Calculated properties

[AM05] Mn (space group Fm-3m) (remark: doubtful): cell volume (4 atoms) = 41.07 Å³
[DFT (PBE)] osmium dioxide (space group #136): cell volume = 64.68 Å³, number of atoms in the cell = 6, volume per atom = 10.78 Å³